Computed values

formula & space group & system & theory & result \\
\hline
orthorhombic CaIrZn & Imma & recoil-free γ-ray resonance absorption by iridium-193 & r²SCAN & δ_IS (Ir, rel. to Ir metal) 0.44 mm/s \\
cubic MgIrPdZn & F-43m & recoil-free γ-ray resonance absorption by iridium-193 & r²SCAN & δ_IS (Ir, rel. to Ir metal) -0.86 mm/s; electric quadrupole splitting at the iridium nucleus 0.00 mm/s \\